crystal, space group, case, method, lattice constant a [Å], lattice constant c [Å], density [g/cm³], mean distance to the nearest neighbour [Å], shortest distance from Ge to its first shell of neighbours [Å], longest distance from Ge to its first shell of neighbours [Å], experimental value
Hf3Ge2, "P4/mbm, no. 127", at 7.5 GPa, r²SCAN, 7.025, 3.619, 12.66, 2.656, 2.581, 2.796, "Hf3Ge2 (U3Si2 type, P4/mbm) at ambient pressure: a = 7.06, c = 3.72 Å"